[r2SCAN with spin–orbit coupling] Ag2IF·H2O (P21), hole-type charge carriers: Seebeck coefficient at 300 K and a carrier concentration of 1e+18 cm⁻³ = 536 μV K⁻¹, Seebeck coefficient at 300 K and a carrier concentration of 1e+19 cm⁻³ = 340 μV K⁻¹, Seebeck coefficient at 300 K and a carrier concentration of 1e+20 cm⁻³ = 160 μV K⁻¹, Seebeck coefficient at 300 K and a carrier concentration of 1e+21 cm⁻³ = 33 μV K⁻¹
[r2SCAN+rVV10] F-43m ZnSe(110) on Pnma LaGaO3(001), fit 2: ideal work of separation = 1.21 J m-2, minimum interfacial distance = 2.00 Å, interface dipole (ID) = 1.15 eV
[r2SCAN+D3(BJ)] NbTi2SnS8 (C2): avg. interlayer spacing = 5.740 Å
[DFT-r2SCAN] InLa2NaS5 (Cmc21): unsigned quadrupole coupling constant (QCC) of In = 180 MHz, highest pure quadrupole resonance frequency of indium = 29.7 MHz
[r2SCAN+D4] hexagonal chromium(I) hydride (P63/mmc): elastic stiffness c33 = 203 GPa, elastic stiffness c44 = 114 GPa, elastic stiffness c66 = 104 GPa
[r2SCAN+rVV10] GaLaTe2 (P21/m), 300 K: κ_ph ∥ a = 1.1 W/m-K, κ_L,b = 1.0 W/m-K, κ_L,c = 1.1 W/m-K
[DFT-r2SCAN] CaAg2(CO3)2 (R-3): electron DOS mass m_de = 0.65 m0, effective conduction band density of states (300 K) = 1.3e+19 cm⁻³, energy separation to the next conduction band = 2.68 eV, hole effective mass m_h* = 6.4 m0, density of states effective mass of holes = 16 m0, N_v at 300 K = 1.6e+21 cm⁻³
[DFT-r2SCAN] LaCo2Ga2 (I4/mmm) (remark: The state that began with all its spins parallel has lost its moments, and lies 77 meV per spin above this order in r2SCAN, which is far less than parallel spins do in the model. So its spins don't follow the model, and none of these values can be relied on): Néel temperature T_N = 441 K, T_MFA = 707 K, T_CW = -849 K, energy span of the magnon dispersion = 416 meV, maximum magnon velocity = 140 km s⁻¹
[r2SCAN+rVV10] CsSnSe3 (P-1), (11-1) surface, ending in Se over Se and SnSe, from the bulk band edges: surface EA = 4.36 eV
[DFT-r2SCAN] layered perovskite lanthanum dititanate (P21), 300 K: median mean free path Λ of thermal energy carriers = 8.5 nm, median v_g (heat carriers) = 2.6 km s⁻¹, κ-weighted median phonon relaxation time = 3.3 ps
[DFT-r2SCAN] ZnAuAg3 (C2/m): second-order elastic constant C44 = 44.0 GPa, second-order elastic constant C55 = 17.3 GPa, second-order elastic constant C66 = 47.6 GPa, second-order elastic constant C15 = 8.0 GPa, second-order elastic constant C25 = -3.9 GPa, second-order elastic constant C35 = -5.4 GPa
[DFT-r2SCAN] Pt2SrSb2 (I4/mmm): E_f = -0.75 eV/atom
[r2SCAN+SOC] Mo2CaO5 (P21/m), (100) in-plane biaxial strain of +1.5%: density of states within about 0.4 eV of the Fermi energy = 0.418 states/eV per atom
[DFT-HSE06] Cr3Zn2O8 (P63mc): theoretical band gap = 1.90 eV
[r2SCAN+U and HSE06] Ca2NiWO6 (P21/c): high-frequency relative permittivity = 4.40, lattice contribution to the static dielectric constant = 14.0, index of refraction = 2.10, n_max − n_min = 0.022, sub-bandgap reflectance = 0.125, electronic polarizability = 14.6 Å³ per formula unit
[DFT-r2SCAN] Ti2Sc2N3 (R-3m): volume per atom = 11.8 A^3/atom
[DFT-r2SCAN] GdGaO2 (Pmc21) (remark: the magnetic order is undecided): magnetic moment = 0.58 μB per atom
[HSE06 with spin–orbit coupling] Ca3P4 (Fdd2): σ_a/τ (undoped, 900 K) = 0.00091 ×10¹⁸ per Ω m s, intrinsic σ/τ along b at 900 K = 0.0021 ×10¹⁸ per Ω m s, c-axis electrical conductivity per relaxation time σ/τ of the undoped material at 900 K = 0.0025 ×10¹⁸ per Ω m s
[DFT-r2SCAN] AgBi3O4Cl2 (Amm2): electric field gradient V_zz at Ag = 2.95 ×10²¹ V/m², Ag-site field-gradient asymmetry parameter = 0.25, electric field gradient V_zz at O = -5.54 ×10²¹ V/m², O-site field-gradient asymmetry parameter = 0.24, unsigned quadrupole coupling constant (QCC) of O = 3.43 MHz, highest pure quadrupole resonance frequency of oxygen = 1.02 MHz
[r2SCAN with spin–orbit coupling] LiNbO2 (P63/mmc): intrinsic thermopower at 900 K = 569 μV K⁻¹
[DFT-r2SCAN] NiZr3P2 (Pnma): electric field gradient V_zz at Ni = -2.05 ×10²¹ V/m², Ni-site field-gradient asymmetry parameter = 0.65, unsigned quadrupole coupling constant (QCC) of Ni = 8.02 MHz, highest pure quadrupole resonance frequency of nickel = 4.28 MHz
[r2SCAN+U shifted to the HSE06 gap] Li2CrV(P2O7)2 (P1): long-wavelength refractive index = 1.66, high-frequency relative permittivity = 2.76, real part of the complex refractive index at 589 nm = 1.68, optical birefringence (λ → ∞) = 0.037, Δn(589 nm) = 0.042, V-number = 47
[HSE06 with spin–orbit coupling] Al2SiO (I-42d), electrons in the conduction band: Seebeck coefficient at 900 K and a carrier concentration of 1e+18 cm⁻³ = 19 μV K⁻¹, Seebeck coefficient at 900 K and a carrier concentration of 1e+19 cm⁻³ = 14 μV K⁻¹, Seebeck coefficient at 900 K and a carrier concentration of 1e+20 cm⁻³ = -31 μV K⁻¹
[DFT-PBEsol] TiNi2Cu (I-4m2): min. optical phonon freq. at Γ (imag. as negative) = 186.8 cm-1, basal-plane resistivity due to electron-phonon scattering at 300 K = 8.482 μΩ·cm, c-axis ρ_e-ph at 300 K = 15.19 μΩ·cm, electron-phonon coupling constant λ = 0.152, electronic mean free path ℓ at 300 K = 14.43 nm